DFT results

At the DFT (PBEsol) level, Y2CoWO6 (#148) (remark: doubtful) shows a net magnetic moment μ of 0.30 μB/atom.
According to DFT (r2SCAN), BiRhIrO6 (#102) has a d ln M/d ln V of 3.66 and a bulk modulus of elasticity of 175 GPa.
At the r²SCAN+rVV10 level, KCu3S2 (#227) shows a net magnetic moment μ of 0.00 μB/atom.
At the DFT (r2SCAN) level, MgSeO4 (Cmce) shows a square root of the a-axis mean-square displacement of Mg at 298 K of 0.098 Å, a u_rms(Mg) along b at 298 K of 0.087 Å, a Mg c-axis RMS displacement at 298 K of 0.090 Å, a square root of the a-axis mean-square displacement of Se at 298 K of 0.076 Å, a u_rms(Se) along b at 298 K of 0.072 Å and a Se c-axis RMS displacement at 298 K of 0.063 Å.
At the DFT (r2SCAN) level, LaHfNi2Al4 (#38) shows a bandwidth of hyperbolic dispersion of 0.00 eV and an average imaginary part of the interband relative permittivity (800–2500 nm) of 33.
According to DFT (r2SCAN), Mn2Rh3Pt4 (#12) has a calculated energy gap including spin-orbit interaction of 0.00 eV.
At the hybrid DFT (HSE06) level, Ca6La2Mn7CrO24 (#2) shows a size of the largest magnetic moment inside any manganese atomic sphere of 2.89 μB and a size of the largest magnetic moment inside any chromium atomic sphere of 2.38 μB.
According to hybrid DFT (HSE06), Pb3CdSe4 (#166) has a calculated Eg (direct) of 0.89 eV and a calculated energy gap including spin-orbit interaction of 0.46 eV.
According to DFT (r2SCAN), Ti3TaW (#12) has a real part ε1 of the complex permittivity for 633 nm light of -0.90 and an imaginary part of the relative permittivity at 633 nm of 19.
According to r²SCAN+rVV10, Be2Au4O5(OH)3F3 (#11) has a density ρ of 7.69 g cm⁻³, an energy above the convex hull of competing phases of 54 meV/atom and a cohesive energy of 4.00 eV per atom.
According to DFT (r2SCAN), Pd3Bi2S2 (C2/m) has an elastic stiffness constant C46 of 3.1 GPa.
According to DFT (r2SCAN), LiGe2N3 (#36) has a conduction-band effective mass of 0.32 mₑ.
According to DFT (PBEsol), Cd3S2Se (R3m) has a volume of 25.8 Å3/atom.
At the DFT (r2SCAN) level, Na2CaV4O12 (#125) shows an average QTAIM charge of Na of 0.90 e, an average QTAIM charge of Ca of 1.68 e, an average QTAIM charge of V of 2.27 e and an average QTAIM charge of O of -1.04 e.
At the derived from AMSET without the carriers' screening of phonons (r²SCAN's bands fitted to HSE06's, with spin-orbit coupling), and from the phonons' Boltzmann equation (r²SCAN+rVV10) level, CuBe2GaTe4 (#121) shows a p-type zT_max at 600 K with κ_lat extrapolated from 300 K of 0.122.
At the DFT (r2SCAN) level, SrCa(O2)2 (#12) shows a static dielectric constant of 11.4.